r²SCAN predicts that Zr2MoIr intermetallic [P4/mmm] has an energy above hull (E_hull) of 45 meV atom⁻¹, an E_coh of 6.57 eV atom⁻¹, a DOS at the Fermi level of 0.69 per eV per atom, an unenhanced Sommerfeld coefficient γ of 6.48 mJ/(mol K²), a mass density of 10.86 g/cm³ and a formation energy with SOC of -0.536 eV atom⁻¹. r²SCAN gives Ga3AlN4 (gallium aluminum nitride) [Cm] a S_vib(50 K) of 3.2 J/(mol K), a S_vib(100 K) of 21.6 J/(mol K), a S_vib(200 K) of 68.8 J/(mol K), a S_vib(298 K) of 115.2 J/(mol K), a S_vib(600 K) of 227.2 J/(mol K) and a S_vib(1000 K) of 321.6 J/(mol K). r²SCAN gives MnPd9Ag2 intermetallic [P4/mmm] an energy above hull (E_hull) of 12 meV atom⁻¹, an E_coh of 3.97 eV atom⁻¹, a DOS at the Fermi level of 0.85 per eV per atom, an unenhanced Sommerfeld coefficient γ of 23.9 mJ/(mol K²) and a mass density of 11.15 g/cm³. r²SCAN predicts that FeCo2B [Pnma] has a constant-volume heat capacity at 50 K of 10.4 J/(mol K), a constant-volume heat capacity at 100 K of 38.0 J/(mol K), a constant-volume heat capacity at 200 K of 69.6 J/(mol K), a constant-volume heat capacity at 298 K of 82.8 J/(mol K), a constant-volume heat capacity at 600 K of 94.8 J/(mol K) and a constant-volume heat capacity at 1000 K of 98.0 J/(mol K).